Computed values

DFT-r2SCAN run on Ca₂AlSn in P2₁/m, no. 11 finished: bare conduction-electron plasma energy Ep = 2.62 eV, smallest principal Drude plasma energy ħω_p = 1.60 eV, lowest plasmon energy = 12.10 eV, solar absorptivity of the opaque material = 55 %, daylight transmission at 10 nm thickness = 30 %, hyperbolic bandwidth = 0.18 eV
DFT-HSE06 run on Pb₃Sn₂S₂Se₃ in R3m, no. 160, biaxially strained by -1.5% in the (112̄0) plane, cell otherwise fixed finished: strain energy per atom = 3.463 meV atom⁻¹, mean in-plane stress σ∥ (positive = tensile) = -1.656 GPa